DFT results

## tetragonal La4Mg3Ni (#123)
r2SCAN results
cell volume V: 231.4 Å³
number of formula units Z: 1

## hexagonal Mg2Zr3Sb3 (#193)
r2SCAN+rVV10 results
volume of the conventional unit cell (Z = 2): 350.1 Å³

## orthorhombic Be2TeSe (#65)
r2SCAN+rVV10 results
conventional cell volume: 329.1 Å³
number of atoms in the cell: 16

## SrZn2Ge2 (I4/mmm)
r2SCAN results
unit-cell volume: 202.7 Å³
number of atoms in the cell: 10